Calculated properties

When MnGa2Se4 (I-42m) (at 300 K) is calculated with r2SCAN, the frequency at 50% cumulative lattice thermal conductivity for 100 nm grains is 53 cm⁻¹ and the frequency at 90% cumulative lattice thermal conductivity for 100 nm grains is 99 cm⁻¹.

When lithiophorite (LiMn3Al2O6(OH)6) is calculated with r²SCAN+U+rVV10, the magnetic moment per atom is 0.00 Bohr magnetons per atom.

We ran PBEsol on HfNb2Ta6C6 (Immm) and found that its ΔEf is -0.67 eV per atom.

We ran HSE06 on trigonal F2 O6 P2 Te1 (P-3, trigonal) and found that its calculated Eg is 5.07 eV.